According to PBEsol, Ti2TaC2N (space group P-3m1) has a cell volume of 60.55 Å³ and a number of formula units Z of 1.
At the PET-OMat-S (machine-learned potential) level, Al6As2PSb3 (space group Cm, #8) shows a cell volume of 630.8 Å³, a number of atoms in the cell of 24 and a volume per atom of 26.28 Å³.
At the r²SCAN level, Li4Ni3Zn3 (space group R3m, #160) shows a cell volume (hexagonal axes, 30 atoms) of 363.0 Å³ and a volume per atom of 12.10 Å³.
According to PET-OMAD-S (machine-learned potential), SiGe7 (space group P-43m, #215) has a cell volume of 179.0 Å³ and a number of atoms in the cell of 8.
At the PET-MAD-S 1.6 (machine-learned potential) level, Sc2ZnS (space group Cmcm, #63) shows a cell volume (Z = 4) of 297.2 Å³.
According to SG4, Ti4Co (space group I4/m, #87) has a cell volume of 148.8 Å³, a number of atoms in the cell of 10 and a volume per atom of 14.88 Å³.
At the r²SCAN level, Sr2PtSn3 (space group Fmmm) shows a cell volume of 1439 Å³ and a number of formula units Z of 8.
At the r²SCAN level, ScGa2AlO6 (space group Pna21, #33) shows a cell volume of 418.0 Å³ and a number of formula units Z of 4.
According to r2SCAN+D3(BJ), C16H11IS (space group P1, #1) has a cell volume of 329.5 Å³ and a number of formula units Z of 1.
According to r2SCAN+rVV10, In2GeSe5 (space group C2221) has a cell volume of 905.3 Å³ and a number of atoms in the cell of 32.
According to PBE+D3(BJ), LaAl2Pb2 (space group P-3m1, #164) has a cell volume (5 atoms) of 139.2 Å³ and a volume per atom of 27.83 Å³.
According to PBEsol, Ti2IrSi3 (space group P4/mmm, #123) has a cell volume (Z = 1) of 82.88 Å³.